Computed values

PtAg3 (space group Pm-3m, no. 221) by PBEsol with the coupling to phonons, with spin-orbit coupling => Sommerfeld constant γ calculated with spin-orbit interaction 4.09 mJ/(mol K²)
PdAg2Zn3 (space group P4/mmm, no. 123) by r2SCAN => bare Drude plasma energy 8.45 eV, lowest bare plasma energy over all polarisations 7.95 eV, localised surface plasmon Q factor (−ε_1/ε_2) for 633 nm light 5.7, percentage of solar radiation absorbed by an opaque slab 17 %, light transmittance τ_v of a 10 nm layer 58 %, width of the hyperbolic frequency range 0.00 eV